Calculated properties

According to DFT-PBEsol, MnAg4Sn in R3m has a volume of the conventional unit cell (hexagonal axes) of 332.8 Å³, a number of formula units Z of 3 and a volume per atom of 18.49 Å³.
At the r2SCAN+rVV10 level, KNa3Th2Te6 in C2/m shows a volume of the conventional unit cell (24 atoms) of 824.2 Å³.
At the DFT-PBEsol level, CoIr2NiSi2 in I-4 shows a volume of the conventional unit cell (24 atoms) of 321.8 Å³.
According to MACE-MPA-0 (machine-learned potential), CoPtPdNi in P2/m has a volume of the conventional unit cell (Z = 1) of 54.35 Å³.